First-principles data

r2SCAN gives NiCu4Zn5 [P4/mmm] a reflectance dip wavelength of 460 nm and a reflectance at the dip minimum of 38 %.

r2SCAN gives ScZnGa [P6$_{3}$mc] a reflectance dip wavelength of 390 nm and a reflectance at the dip minimum of 43 %.

r2SCAN predicts that LiPdF6 [R-3] has a reflectance dip wavelength of 570 nm and a reflectance at the dip minimum of 6 %.

r2SCAN predicts that Y$_{5}$Ga$_{2}$Bi [I4/mcm] has a reflectance dip wavelength of 460 nm and a reflectance at the dip minimum of 35 %.

r2SCAN gives Y2ScCu4Ge4 [Immm] a reflectance dip wavelength of 560 nm and a reflectance at the dip minimum of 46 %.

r2SCAN predicts that SrYNi$_{2}$As$_{2}$ [P$\bar{3}$m1] has a reflectance dip wavelength of 660 nm and a reflectance at the dip minimum of 40 %.

r2SCAN predicts that Sr$_{7}$Sn$_{3}$O$_{2}$ [Cmmm] has a reflectance dip wavelength of 480 nm and a reflectance at the dip minimum of 33 %.

r2SCAN predicts that Sc4Ru3Al [P4/mmm] has a reflectance dip wavelength of 420 nm and a reflectance at the dip minimum of 43 %.

r2SCAN predicts that TaRuRhZn [F$\bar{4}$3m] has a reflectance dip wavelength of 500 nm and a reflectance at the dip minimum of 46 %.

r2SCAN predicts that TiMo7 [P4/mmm] has a reflectance dip wavelength of 400 nm and a reflectance at the dip minimum of 55 %.

r2SCAN predicts that SrTiNi2 [P4/mmm] has a reflectance dip wavelength of 460 nm and a reflectance at the dip minimum of 40 %.

r2SCAN+rVV10 predicts that W$_{2}$MoTe$_{4}$S$_{2}$ [P3m1] has a reflectance dip wavelength of 490 nm and a reflectance at the dip minimum of 39 %.

r2SCAN gives Sc$_{4}$SiTe$_{2}$Se [P2/m] a reflectance dip wavelength of 440 nm and a reflectance at the dip minimum of 31 %.

r2SCAN predicts that MoCoZn$_{2}$ [P4mm] has a reflectance dip wavelength of 480 nm and a reflectance at the dip minimum of 54 %.

r2SCAN gives ScWRh$_{6}$ [P4/mmm] a reflectance dip wavelength of 460 nm and a reflectance at the dip minimum of 62 %.

r2SCAN gives ScPt$_{6}$Al [P4/mmm] a reflectance dip wavelength of 700 nm and a reflectance at the dip minimum of 53 %.